Computed values

compound & space group & theory & result \\
\hline
Ag2Al3 & R-3m & DFT (r2SCAN) & resistivity times mean free path along worst axis 17.4 ×10⁻¹⁶ Ω m² \\
LaRu$_{2}$B$_{2}$ & Fddd, no. 70 & DFT (r2SCAN) & resistivity times mean free path along worst axis 34.8 ×10⁻¹⁶ Ω m² \\
NiRh$_{4}$Zn$_{2}$Sn & P4/mmm, no. 123 & DFT (r2SCAN) & resistivity times mean free path along worst axis 27.4 ×10⁻¹⁶ Ω m²; spin polarisation of current 51 % \\
YPt$_{5}$Si & P4/mmm, no. 123 & DFT (r2SCAN) & resistivity times mean free path along worst axis 35.7 ×10⁻¹⁶ Ω m² \\
CaFeCuC & P4/nmm, no. 129 & DFT (r2SCAN) & resistivity times mean free path along worst axis 70.6 ×10⁻¹⁶ Ω m² \\
Ni$_{2}$RhZn$_{3}$ & Cmmm, no. 65 & DFT (r2SCAN) & resistivity times mean free path along worst axis 19.5 ×10⁻¹⁶ Ω m² \\
AgPdSe$_{4}$ & P2/m, no. 10 & DFT (r2SCAN) & resistivity times mean free path along worst axis 51.7 ×10⁻¹⁶ Ω m² \\
LiSc$_{3}$Pa$_{3}$S$_{8}$ & R$\bar{3}$m, no. 166 & DFT (r2SCAN) & resistivity times mean free path along worst axis 35.4 ×10⁻¹⁶ Ω m²; spin polarisation of current -30 % \\
YNi$_{6}$Ge$_{4}$ & P$\bar{6}$m2, no. 187 & DFT (r2SCAN) & resistivity times mean free path along worst axis 21.6 ×10⁻¹⁶ Ω m² \\
RuRh$_{3}$Ga$_{4}$ & P4/mmm, no. 123 & DFT (r2SCAN) & resistivity times mean free path along worst axis 19.8 ×10⁻¹⁶ Ω m² \\
CaGa$_{2}$Ge$_{2}$ & P$\bar{3}$m1, no. 164 & DFT (r2SCAN) & resistivity times mean free path along worst axis 70.2 ×10⁻¹⁶ Ω m² \\
MnNi5 & Cmmm & DFT (r2SCAN) & resistivity times mean free path along worst axis 11.0 ×10⁻¹⁶ Ω m²; spin polarisation of current 63 % \\
Ca2Rh3Bi4 & Fmmm & DFT (r2SCAN) & resistivity times mean free path along worst axis 78.9 ×10⁻¹⁶ Ω m²; spin polarisation of current 38 % \\
Mg$_{2}$Au$_{5}$Ga & I4/mmm, no. 139 & DFT (r2SCAN) & resistivity times mean free path along worst axis 12.9 ×10⁻¹⁶ Ω m² \\
Mg$_{2}$RhAl$_{6}$ & P$\bar{3}$m1, no. 164 & DFT (r2SCAN) & resistivity times mean free path along worst axis 20.5 ×10⁻¹⁶ Ω m² \\
BaPdO$_{2}$ & P4/mmm, no. 123 & DFT (r2SCAN) & resistivity times mean free path along worst axis 85.0 ×10⁻¹⁶ Ω m² \\
Hf5N2 & C2/c & DFT (r2SCAN) & resistivity times mean free path along worst axis 27.3 ×10⁻¹⁶ Ω m² \\
SrNiPdAs2 & P4/nmm & DFT (r2SCAN) & resistivity times mean free path along worst axis 81.6 ×10⁻¹⁶ Ω m² \\
EuAgP & P6$_{3}$/mmc, no. 194 & DFT (r2SCAN) & resistivity times mean free path along worst axis 386 ×10⁻¹⁶ Ω m²; spin polarisation of current 100 % \\
ZrCuSn$_{2}$ & P4/nmm, no. 129 & DFT (r2SCAN) & resistivity times mean free path along worst axis 20.6 ×10⁻¹⁶ Ω m² \\
Tl$_{3}$Ag$_{2}$PaSe$_{6}$ & C2/m, no. 12 & r2SCAN+rVV10 & resistivity times mean free path along worst axis 402 ×10⁻¹⁶ Ω m² \\
La$_{7}$YCo$_{3}$ & P3m1, no. 156 & DFT (r2SCAN) & resistivity times mean free path along worst axis 34.6 ×10⁻¹⁶ Ω m²; spin polarisation of current -15 % \\
IrBi4 & I4_1/a & r2SCAN+rVV10 & resistivity times mean free path along worst axis 25.6 ×10⁻¹⁶ Ω m² \\
Y8Cu & P-62m & DFT (r2SCAN) & resistivity times mean free path along worst axis 94.3 ×10⁻¹⁶ Ω m² \\